* ZrRuNiSi<sub>2</sub> (I-4m2, #119): DFT-LDA cell volume 139.7 Å³, number of atoms in the cell 10